First-principles data

Task: estimate the SevenNet-0 (machine-learned potential) result for CuNi₂Sn in R3m, no. 160.
Answer: cell volume (hexagonal axes, 24 atoms) 321.1 Å³

Task: estimate the OFR2 result for CrSb₂ in I4/mcm, no. 140.
Answer: cell volume (Z = 4) 238.8 Å³ and volume per atom 19.90 Å³

Task: estimate the mBEEF result for BaO₈SrW₂ in I4̄, no. 82.
Answer: cell volume 390.6 Å³ and number of formula units Z 2

Q: What does MACE-MPA-0 (machine-learned potential) give for Co₂NiSi₆ in Immm, no. 71?
A: The cell volume is 235.3 Å³ and the number of formula units Z is 2.

Q: What does DFT (r2SCAN) give for GeHf₃Ru₃Si₂ in P6̄2m, no. 189?
A: The cell volume (Z = 1) is 142.2 Å³.

Task: estimate the DFT (LDA) result for LaAuSb2 in P4/nmm.
Answer: cell volume (8 atoms) 197.7 Å³ and volume per atom 24.71 Å³

Q: What does DFT-PBE give for LiPtSc₂ in Fm3̄m, no. 225?
A: The cell volume (16 atoms) is 288.1 Å³ and the volume per atom is 18.01 Å³.

Task: estimate the DFT (LDA) result for Cs2SO4 in Pnma.
Answer: cell volume 516.3 Å³ and number of formula units Z 4

Q: What does rSCAN give for AgW₃ in R3̄m, no. 166?
A: The cell volume (hexagonal axes, 12 atoms) is 190.7 Å³.

Q: What does MACE-MPA-0 (machine-learned potential) give for LaIrCoO6 in P312?
A: The cell volume (9 atoms) is 118.1 Å³.

Task: estimate the CHGNet 0.3.0 (machine-learned potential) result for O₄TiV in P4̄2₁m, no. 113.
Answer: cell volume (Z = 2) 126.1 Å³

Task: estimate the BLYP result for B2 RuSc in Pm3̄m, no. 221.
Answer: cell volume (2 atoms) 34.34 Å³ and volume per atom 17.17 Å³

Q: What does DFT (LDA) give for orthorhombic PW?
A: The cell volume (8 atoms) is 112.9 Å³ and the volume per atom is 14.11 Å³.

Q: What does DFT-PBEsol give for Ti3GaO6 in R3?
A: The cell volume (hexagonal axes, 30 atoms) is 305.8 Å³.

Task: estimate the DFT (r2SCAN) result for AlSb₅Y₄ in I4/m, no. 87.
Answer: cell volume 579.8 Å³ and number of atoms in the cell 20

Q: What does DFT (r2SCAN) give for BAl4AsSb4 in R3m?
A: The cell volume (hexagonal axes, 30 atoms) is 793.8 Å³.